| crystal | space group | theory | result |
|---|---|---|---|
| Nd₃Si₂O₈Cl | C2/c | r²SCAN | one-dimensional rms displacement of Nd atoms at 0 K 0.033 Å; one-dimensional rms displacement of Si atoms at 0 K 0.040 Å; one-dimensional rms displacement of O atoms at 0 K 0.056 Å; one-dimensional rms displacement of Cl atoms at 0 K 0.066 Å |
| NaBrO2·3H2O | P-1 | r²SCAN+rVV10 | one-dimensional rms displacement of Na atoms at 0 K 0.069 Å; one-dimensional rms displacement of H atoms at 0 K 0.139 Å; one-dimensional rms displacement of Br atoms at 0 K 0.060 Å; one-dimensional rms displacement of O atoms at 0 K 0.078 Å |
| Ti2Nb2C3 | C2/m | r²SCAN | one-dimensional rms displacement of Ti atoms at 0 K 0.036 Å; one-dimensional rms displacement of Nb atoms at 0 K 0.031 Å; one-dimensional rms displacement of C atoms at 0 K 0.050 Å |
| monoclinic GeP | C2/m | r²SCAN+rVV10 | one-dimensional rms displacement of Ge atoms at 0 K 0.042 Å; one-dimensional rms displacement of P atoms at 0 K 0.051 Å |
| La₆Sb₄O₁₂Te₃ | Fd-3m | r²SCAN | one-dimensional rms displacement of La atoms at 0 K 0.034 Å; one-dimensional rms displacement of Sb atoms at 0 K 0.035 Å; one-dimensional rms displacement of O atoms at 0 K 0.059 Å; one-dimensional rms displacement of Te atoms at 0 K 0.042 Å |
| α-Rh₂O₃ | - | r²SCAN | one-dimensional rms displacement of Rh atoms at 0 K 0.028 Å; one-dimensional rms displacement of O atoms at 0 K 0.048 Å |
| Ba₂HfTe₂S₂ | I4/mmm | r²SCAN+rVV10 | one-dimensional rms displacement of Ba atoms at 0 K 0.041 Å; one-dimensional rms displacement of Hf atoms at 0 K 0.033 Å; one-dimensional rms displacement of Te atoms at 0 K 0.041 Å; one-dimensional rms displacement of S atoms at 0 K 0.055 Å |
| SrGe₂O₅ | Cmce | r²SCAN | one-dimensional rms displacement of Sr atoms at 0 K 0.043 Å; one-dimensional rms displacement of Ge atoms at 0 K 0.034 Å; one-dimensional rms displacement of O atoms at 0 K 0.055 Å |
| Mg₂InCr₃S₈ | R-3m | r²SCAN | one-dimensional rms displacement of Mg atoms at 0 K 0.056 Å; one-dimensional rms displacement of In atoms at 0 K 0.039 Å; one-dimensional rms displacement of Cr atoms at 0 K 0.042 Å; one-dimensional rms displacement of S atoms at 0 K 0.049 Å |
| Ni₃Te₂ | P2₁/m | r²SCAN | one-dimensional rms displacement of Ni atoms at 0 K 0.047 Å; one-dimensional rms displacement of Te atoms at 0 K 0.036 Å |
| BaCaGa₄O₈ | Imm2 | r²SCAN | one-dimensional rms displacement of Ba atoms at 0 K 0.040 Å; one-dimensional rms displacement of Ca atoms at 0 K 0.049 Å; one-dimensional rms displacement of Ga atoms at 0 K 0.038 Å; one-dimensional rms displacement of O atoms at 0 K 0.060 Å |
| Sr6TaO8 | Fm-3m | r²SCAN | one-dimensional rms displacement of Sr atoms at 0 K 0.043 Å; one-dimensional rms displacement of Ta atoms at 0 K 0.028 Å; one-dimensional rms displacement of O atoms at 0 K 0.061 Å |